Calculated properties

1. tetragonal NaPtGe3 (I4mm): isotropic Eliashberg theory in r²SCAN Tc (iso. Eliashberg, r2SCAN) 4.9 K